r2SCAN run on Rb2Pu2O5 [P4/mmm] finished: unit cell volume (Z = 1) = 168.6 Å³
r2SCAN+rVV10 run on monoclinic BiPm₂K₃Se₆ [C2/m, no. 12] finished: unit cell volume (Z = 2) = 720.2 Å³
HSE06 run on rhombohedral Al₅P₂Sb₃ [R3m, no. 160] finished: unit cell volume (hexagonal axes) = 767.8 Å³, number of formula units Z = 3
PET-OMat-S (machine-learned potential) run on post-aragonite calcium carbonate finished: unit cell volume (Z = 2) = 111.5 Å³, volume per atom = 11.15 Å³